Calculated properties

Crystal & Symmetry & System & Method & Remark & Result \\
\hline
Pt$_6$SrB$_2$ & P6/mmm & - & r²SCAN & - & states at the Fermi level 0.28 per eV per atom \\
YInB$_2$O$_6$ & R$\bar{3}$ & - & r²SCAN & - & electron mass (in the ab plane) 0.55 m_e; electron mass (along c) 0.80 m_e \\
V$_2$CaO$_4$ & P2$_1$/m & - & r²SCAN+U and HSE06 & - & static dielectric constant 11.7 \\
BaRu1.5Cr0.5As2 & I4/mmm & random alloy & r²SCAN & - & mean sizes of spin moments in atomic spheres (Cr) 3.05 μB; mean sizes of spin moments in atomic spheres (Ru) 0.08 μB \\
SnSrN$_2$ & I$\bar{4}$2d & - & r²SCAN & - & field gradient Vzz (N) 3.92 ×10²¹ V/m²; field gradient's asymmetry (N) 0.59; quadrupole coupling size (N) 1.94 MHz; highest NQR line (N) 1.74 MHz \\
Sn$_3$Ru$_6$TaZr$_2$ & Cmmm & - & AM05 & doubtful: it includes the strain energy of another functional's geometry & formation energy -0.38 eV per atom \\
C19H12ClF3O3 & P-1 & - & r²SCAN+rVV10 & - & volume 10.3 Å³ per atom \\
PtLiCl$_4$ & C2/c & - & r²SCAN+rVV10 & - & field gradient Vzz (Li) 0.039 ×10²¹ V/m²; field gradient's asymmetry (Li) 0.00; quadrupole coupling size (Li) 0.038 MHz; highest NQR line (Li) 0.019 MHz \\
Pu$_2$NaRb$_3$O$_9$ & P$\bar{3}$m1 & - & r²SCAN+U & - & largest spin moment within a sphere 1.31 μB \\
HfBiSb & P4/nmm & 1 + 1 superlattice & rSCAN & doubtful: it includes the strain energy of another functional's geometry & formation energy -0.20 eV per atom \\
CuMg2V2O8 & P21/c & - & r²SCAN+rVV10 & - & bulk modulus 117 GPa \\
Ga$_5$InB$_2$Sb$_8$ & R3m & uniaxially strained by -2% along [11$\bar{2}$0] & r²SCAN & - & lowest optical phonon at the zone centre (negative if imaginary) 24.47 cm⁻¹ \\
Pu$_2$SrH$_8$ & C2/m & - & r²SCAN & - & nearest neighbours (H–H) 2.12 Å; nearest neighbours (Pu–H) 2.23 Å; nearest neighbours (Sr–H) 2.38 Å \\
CuPt$_5$Ag$_2$ & I4/mmm & - & EAM (force field) & - & elastic constant C44 94.42 GPa; Poisson's ratio (Hill average) 0.369; longitudinal speed of sound in a polycrystal 4.342 km/s; transverse speed of sound in a polycrystal 1.979 km/s; elastic Debye temperature 271.7 K \\
AlGa$_2$Ta$_5$ & I4/mcm & - & r²SCAN & - & interband ε2 (3 eV) 20; interband ε2 (5 eV) 9.8 \\
BiSiSe$_2$ & R$\bar{3}$m & - & G0W0 from r²SCAN & - & lifetime of electrons at 2 eV by G0W0 4.3 fs; inelastic mean free path of electrons at 2 eV by G0W0 2.2 nm; inelastic mean free path of electrons at 5 eV by G0W0 1.3 nm; lifetime of holes at 2 eV by G0W0 14.8 fs; inelastic mean free path of holes at 2 eV by G0W0 8.5 nm \\
SrZnGa4 & P6/mmm & - & HSE & - & lowest optical phonon at the zone centre (negative if imaginary) 40.88 cm⁻¹ \\
FeO$_7$S & P$\bar{1}$ & - & r²SCAN+rVV10 & - & field gradient Vzz (S) -5.13 ×10²¹ V/m²; field gradient's asymmetry (S) 0.24; quadrupole coupling size (S) 8.61 MHz; highest NQR line (S) 4.35 MHz \\
In$_8$Ba$_8$O$_{19}$ & Cm & - & r²SCAN & - & volume 17.4 Å³ per atom \\
PtGeAs & P2$_1$/c & - & r²SCAN & - & energy above hull 0.0 meV/atom; cohesive energy 4.62 eV/atom; density 10.4 g/cm³; formation energy with spin-orbit coupling -0.464 eV/atom \\
delta-caesium lead triiodide & - & - & GGA-PBEsol & - & theoretical least direct gap 2.42 eV \\
Ir$_3$SiO$_8$ & Immm & - & TM & - & density of states within about 0.4 eV of the Fermi level 0.402 states/eV per atom \\
WMnYRbO$_6$ & P2$_1$ & - & r²SCAN+U & - & field gradient Vzz (Mn) 6.07 ×10²¹ V/m²; field gradient's asymmetry (Mn) 0.21; quadrupole coupling size (Mn) 48.4 MHz; highest NQR line (Mn) 14.4 MHz; field gradient Vzz (W) -6.84 ×10²¹ V/m²; field gradient's asymmetry (W) 0.72 \\
Sr4InN & Cmcm & - & r²SCAN+rVV10 & - & resistivity times mean free path along worst axis 160 ×10⁻¹⁶ Ω m²; spin polarisation of current 51 % \\